Calculated properties

nickel manganese oxide NiMnO₂ (space group R3̄m)
functional: r2SCAN+U
total spin moment per formula unit: 0.00 μB

sodium lithium bromide NaLi₂Br₃ (space group Cmc2₁)
functional: r²SCAN
magnetic moment: 0.00 μB per formula unit

cesium protactinium selenide CsPaSe₃ (space group Cmcm)
functional: HSEsol
magnetic moment: 0.00 μB/formula unit

triclinic zinc molybdenum oxide
functional: r²SCAN
net magnetisation: 0.00 μB per formula unit

FeB-type lanthanum monosilicide (space group Pnma)
functional: vdW-DF2
net magnetisation: 0.00 μB per formula unit

scandium tantalum nitride ScTa₃N₆ (space group Ia3̄)
functional: r²SCAN
total spin moment: 0.00 μB/formula unit

Hf-Al compound Hf₂Al (space group I4/mcm)
functional: r2SCAN+rVV10
magnetic moment per formula unit: 0.00 μB

LaPtAu (space group P4/nmm)
functional: r2SCAN+rVV10
net magnetisation: 0.00 μB per formula unit

lead manganese zirconium oxide Pb₇MnZr₈O₂₄ (space group Pm)
functional: PBEsol
remark: the magnetic order is undecided
total spin moment per formula unit: 5.00 μB

Sc-Hf-Os compound ScHfOs₂ (space group Fm3̄m)
functional: r²SCAN
total magnetic moment: 0.00 μB per formula unit

lithium lanthanum iodide Li₃LaI₆ (space group C2/m)
functional: r2SCAN+rVV10
total magnetic moment: 0.00 μB per formula unit

strontium telluride Sr₄Te₃ (space group R3̄m)
functional: r²SCAN
magnetic moment: 0.00 μB per formula unit

nickel manganese oxide Ni₃MnO₆ (space group R3)
functional: r2SCAN+U
total magnetic moment: 1.0 μB per formula unit

Mo2Pt9Cu (space group P4/mmm)
functional: r²SCAN
M_tot per f.u.: 0.00 Bohr magnetons

Rb₆PdGe₄Cl₂₄ (space group C2/m)
functional: r2SCAN+rVV10
net moment per formula unit: 0.00 μB

lithium lutetium copper selenide LiLu₂CuSe₄ (space group P2₁/m)
functional: r2SCAN+D4
magnetic moment: 0.00 μB/formula unit